formula	space group	case	method	remark	ω_max(Γ) [cm^-1]
In3Ga3P4Sb2	P3m1	on the lattice of In3Ga3As4Sb2	PBEsol	without LO-TO splitting	327
TaAu5	P-62m	-	PET-OMAD-S (machine-learned potential)	without LO-TO splitting	156